With a dielectric-dependent hybrid + SOC, we obtain for the β-(Al0.75In0.25)2O3/β-(Al0.125Ga0.875)2O3 heterojunction on a (001) β-(Al0.75In0.25)2O3 substrate (remark: this method failed a lab check: barrier for holes) a hole barrier from the first layer into the second of -0.290 eV.

With HSE06 + SOC, we obtain for the In0.1875Al0.4375Ga0.375As0.375Sb0.625/GaSb heterojunction on a (110) GaSb substrate a hole barrier from the first layer into the second of -0.360 eV, a computed first layer's gap of 0.878 eV and a computed second layer's gap of 0.593 eV.

Calculations on the LaAl0.75In0.25O3/Ba0.5Sr0.5TiO3 heterojunction on a (001) Ba0.5Sr0.5TiO3 substrate with a dielectric-dependent hybrid + SOC yield a hole barrier from the first layer into the second of -0.282 eV, a computed first layer's gap of 6.275 eV and a computed second layer's gap of 3.286 eV.

With HSE06 + SOC, we obtain for In0.25Al0.75P/Ge0.90625Sn0.09375 on Ge(110) a hole barrier from the first layer into the second of -1.686 eV, a computed first layer's gap of 2.155 eV and a computed second layer's gap of 0.364 eV.

Calculations on the Al0.0625Ga0.9375As0.0625Sb0.9375/InPSb (Sb fraction 0.3125) heterojunction on a (001) GaSb substrate with HSE06 + SOC yield a hole barrier from the first layer into the second of 0.386 eV and a computed first layer's gap of 0.563 eV.

With a dielectric-dependent hybrid + SOC, we obtain for the NaTaO3/LaAl0.5Y0.5O3 heterojunction on a (001) SrTiO3 substrate a hole barrier from the first layer into the second of -0.0629 eV, a computed first layer's gap of 4.45 eV and a computed second layer's gap of 6.82 eV.

Calculations on the LaScO3/BaTiO3 heterojunction on a (001) BaTiO3 substrate with a dielectric-dependent hybrid + SOC yield a hole barrier from the first layer into the second of -0.210 eV, a computed first layer's gap of 6.198 eV and a computed second layer's gap of 3.187 eV.

With a dielectric-dependent hybrid + SOC, we obtain for β-In0.5Ga1.5O3/β-Al0.5In0.5GaO3 on β-In0.5Ga1.5O3(−201) (remark: this method failed a lab check: barrier for holes) a hole barrier from the first layer into the second of -0.095 eV.

With HSE06 + SOC, we obtain for the ZnO/MgZnO (Mg fraction 0.25) heterojunction on a (0001) GaN substrate (remark: this method failed a lab check: barrier for holes) a hole barrier from the first layer into the second of 0.225 eV.

With a dielectric-dependent hybrid + SOC, we obtain for the β-(Al0.75In0.25)2O3/β-(Al0.25Ga0.75)2O3 heterojunction on a (001) β-Al0.75Ga1.25O3 substrate (remark: this method failed a lab check: barrier for holes) a hole barrier from the first layer into the second of -0.175 eV.

Calculations on the CdMgS (Cd fraction 0.3125)/In0.0625Al0.4375Ga0.5As0.8125P0.1875 heterojunction on a (110) Zn0.125Mg0.875S substrate with HSE06 + SOC yield a hole barrier from the first layer into the second of -1.92 eV, a computed first layer's gap of 3.51 eV and a computed second layer's gap of 1.88 eV.

With HSE06 + SOC, we obtain for the GeSn (Sn fraction 0.09375)/GaAs heterojunction on a (110) GaAs substrate a hole barrier from the first layer into the second of 0.793 eV, a computed first layer's gap of 0.366 eV and a computed second layer's gap of 1.304 eV.